KBaBO3 (#12)
functional: SevenNet-0 (machine-learned potential)
frequency of the lowest Γ-point optical mode (negative values denote imaginary frequencies): 48.23 cm^-1

SnSbTeSeI (#150)
functional: r²SCAN+rVV10
interlayer sliding barrier: 0.54 meV/Å²
interlayer slip barrier (harder-to-shear interface if there are two): 0.62 meV/Å²